Simulation summary

* (011)-oriented BaIn2Te2S2 surface in #66: the study of adsorption in HSE06 (starting from r2SCAN+rVV10's structures) DFT-HSE06 adsorption energy of atomic oxygen 1.57 eV, DFT-HSE06 adsorption energy of atomic sulfur 0.11 eV, E_ads(O) − E_ads(S) (HSE06) 1.46 eV
* (210)-oriented HfCuGe surface in #62: the study of adsorption in HSE06 (starting from r2SCAN's structures) DFT-HSE06 adsorption energy of atomic oxygen -1.002 eV